Computed values

GGA-PBE predicts that ErNiGe₂ (erbium nickel germanide) (space group Immm) (remark: 4f moments left out) has a total magnetic moment per formula unit of 0.00 μB.

r²SCAN gives W3MoCu2Co10 (space group P4/mmm) (remark: another spin order may be lower) a total magnetic moment per formula unit of 4.87 μB.

HSE predicts that AlIr₅V₆O₂₄ (aluminum iridium vanadium oxide) (space group Imm2) has a net magnetic moment of 0.00 μB per formula unit.

r²SCAN predicts that Y₂Cu₁₅ intermetallic (space group R-3m) has a magnetic moment of 0.00 μB/formula unit.

r²SCAN predicts that HfNbV₂O₈ (hafnium niobium vanadium oxide) (space group Pmmm) (remark: another spin order may be lower) has a magnetic moment per formula unit of 2.98 μB.

r²SCAN predicts that Ti₃CrIr₂ intermetallic (space group Cmmm) has a magnetic moment per formula unit of 0.00 μB.

r²SCAN predicts that BaAg₂SiS₄ (space group I-42m) has a total spin moment of 0.00 μB/formula unit.

r²SCAN predicts that Hf₂Cu₂Ga₃ intermetallic (space group Cmmm) has a magnetic moment of 0.00 μB per formula unit.

TPSS predicts that CrPd2Ni3P3 (space group Amm2) (remark: another spin order may be lower) has a net magnetic moment of 1.73 μB per formula unit.

r2SCANh predicts that DyO(NO₃) (space group Pcca) (remark: 4f moments left out) has a magnetic moment of 0.00 μB per formula unit.

vdW-DF2 predicts that Fe₂GaSi (iron gallium silicide) (space group P4/mmm) has a total spin moment of 0.08 μB per formula unit.

r2SCAN+U predicts that AgTiO₂ (silver titanium oxide) (space group Pmn2₁) has a magnetic moment of 0.00 μB per formula unit.

r2SCAN+rVV10 predicts that SnIr2O6 (space group Pmn21) (remark: the magnetic order is undecided) has a magnetic moment of 0.1 μB/formula unit.

r²SCAN predicts that Ga2V3O8 (space group Cmce) has a total magnetic moment per formula unit of 0.00 μB.

r²SCAN predicts that ScIr₄Sn₆ intermetallic (space group I-42m) has a total magnetic moment per formula unit of 0.00 μB.

r2SCAN+D4 gives LiTe₂Cl₃ (space group C2/m) a total spin moment of 0.00 μB per formula unit.

r²SCAN gives FeCo₃Ni₈ intermetallic (space group P-31m) a total spin moment of 14.21 μB per formula unit.

r²SCAN predicts that Nb₄Cr₃Cu₃ intermetallic (space group Cm) has a total magnetic moment of 0.00 μB per formula unit.

GGA-PBEsol predicts that FePd₂Se₂ (iron palladium selenide) (space group Ibam) has a magnetic moment of 0.18 μB/formula unit.

r²SCAN predicts that ScMg7 (space group R-3m) has a magnetic moment of 0.00 μB/formula unit.

HSE predicts that CrPt₂Al intermetallic (space group P4/mmm) has a net magnetisation of 0.00 μB per formula unit.

r²SCAN predicts that CoPtRu₆Si₈ (cobalt platinum ruthenium silicide) (space group Pm) (remark: another spin order may be lower) has a total magnetic moment of 0.89 μB per formula unit.

OFR2 predicts that ZrNbMn₂ intermetallic (space group P4/mmm) has a net magnetisation of 0.37 μB per formula unit.

r2SCAN+U gives Ca₂Cr(PO₄)₂·2H₂O (space group P-1) a magnetic moment of 4.00 μB per formula unit.

r²SCAN predicts that KOs₂Si₂ (potassium osmium silicide) (space group I4/mmm) has a magnetic moment of 0.00 μB per formula unit.

r2SCAN+U gives Cr2(SO4)3 (space group R-3) (remark: in its own antiferromagnetic order) a total magnetic moment per formula unit of 0.00 μB.

HSE gives Ra2PbPoO6 (space group C2/m) a total spin moment per formula unit of 0.00 μB.

r2SCAN+D4 gives Hg₂AsCl (space group Pmma) a total spin moment of 0.00 μB per formula unit.

GGA-PBEsol gives Ti₂MoMn₃ intermetallic (space group P4/mmm) a total spin moment of 0.50 μB per formula unit.

r2SCAN+rVV10 predicts that CdTe (cadmium telluride) (space group Im-3) has a total spin moment of 0.00 μB/formula unit.

r2SCAN+U+rVV10 predicts that CdFeCl₄ (cadmium iron chloride) (space group I-4) has a net magnetic moment of 0.00 μB/formula unit.

r²SCAN gives thortveitite (Sc₂Si₂O₇) a magnetic moment of 0.00 μB/formula unit.